DFT results

At the r2SCAN+rVV10 level, wurtzite InAs shows a vibrational free energy (50 K) of 26 meV/atom, a vibrational free energy (100 K) of 21 meV/atom, a vibrational free energy (200 K) of -3 meV/atom, a vibrational free energy (298 K) of -38 meV/atom, a vibrational free energy (600 K) of -187 meV/atom and a vibrational free energy (1000 K) of -445 meV/atom.
At the r2SCAN meta-GGA level, Ba2Mg2PbGe in Imma shows a bulk modulus of 32 GPa.
According to HSE06+SOC, Mg2Si2As3P in C2 has a undoped Seebeck coefficient (900 K) of -369 μV/K.
At the r2SCAN meta-GGA level, VPd2 deposited on AlGaN2 (10-10) shows an interface energy of 1.61 J/m².
At the r2SCAN meta-GGA level, NiMnSe2 in P-3m1 (temp. 600 K) shows a lattice thermal conductivity within one 100 nm grain (a) of 1.6 W/(m K), a lattice thermal conductivity within one 100 nm grain (b) of 1.6 W/(m K) and a lattice thermal conductivity within one 100 nm grain (c) of 1.7 W/(m K).
At the RPBE level, the (1 1 0) facet of RhPdZnIn in F-43m shows an adsorption energy of H by RPBE of -0.26 eV.
According to ensemble Monte Carlo (on r2SCAN's valleys corrected by HSE06), MgZnTe2 in R3m (bands: hse06, direction: fastest, kelvin: 300, field: 100, length: 50) has a maximum drift velocity of electrons of 1.63 10⁷ cm/s, a field at which electrons reach 90% of their maximum velocity of 21 kV/cm, a field at the electrons' peak velocity of 29 kV/cm, a fall of the electrons' velocity between the field of its maximum and twice that field of 29 %, a drift velocity of electrons at 100 kV/cm of 0.91 10⁷ cm/s and a mean energy of electrons at 100 kV/cm of 0.728 eV.
At the r2SCAN meta-GGA level, Pt4AuZn5 in P4/mmm shows an electrons per atom (filled shells, Pt 5d) of 9.3, a band centre from the Fermi level (filled shells, Pt 5d) of -3.48 eV, an electrons per atom (filled shells, Au 5d) of 9.8, a band centre from the Fermi level (filled shells, Au 5d) of -5.21 eV, an electrons per atom (filled shells, Zn 3d) of 10 and a band centre from the Fermi level (filled shells, Zn 3d) of -7.56 eV.
According to r2SCAN meta-GGA, the (0001) facet of Ce5AgSn3 in P63/mcm (top layer a half-occupied layer of Ce2Ag, then Ce3Sn3) has a moment within spheres of topmost atoms (Ce) of 1.29 μB.
At the r2SCAN+rVV10 level, Cs2NpBr8 in C2/m shows a site moments (Np) of 2.97 μB.
According to r2SCAN+rVV10, Ca3Se2S in Immm has a vibrational free energy (50 K) of 31 meV/atom, a vibrational free energy (100 K) of 28 meV/atom, a vibrational free energy (200 K) of 11 meV/atom, a vibrational free energy (298 K) of -17 meV/atom, a vibrational free energy (600 K) of -147 meV/atom and a vibrational free energy (1000 K) of -378 meV/atom.
At the HSE06 hybrid DFT level, Hf(CN2)2 in Pbcn shows a lattice thermal conductivity along a at 300 K by the Boltzmann equation in HSE06 of 2.88 W/(m K), a lattice thermal conductivity along b at 300 K by the Boltzmann equation in HSE06 of 1.74 W/(m K), a lattice thermal conductivity along c at 300 K by the Boltzmann equation in HSE06 of 1.91 W/(m K), a free path beyond which half of the heat is carried at 300 K by the Boltzmann equation in HSE06 of 16.9 nm, a mean lattice thermal conductivity with one isotope of each element at 300 K by the Boltzmann equation in HSE06 of 2.19 W/(m K) and a share of the heat-carrying phonons' scattering that is by four-phonon collisions at 300 K by the Boltzmann equation in HSE06 of 32.3 %.